Formula	Symmetry	Theory	Result
YSc3Zr2	Cmcm, #63	DFT-r2SCAN	volume of the unit cell 614.6 Å³; number of formula units Z 4
BeSO4	I-4	DFT-r2SCAN	volume of the unit cell (Z = 2) 139.6 Å³
Ag7PbP3S12	P21/c	revPBE+D3	volume of the unit cell 1869 Å³; number of atoms in the cell 92; volume per atom 20.31 Å³
Cu3AgCd2Si2Te8	C2, #5	BLYP	volume of the unit cell (32 atoms) 1013 Å³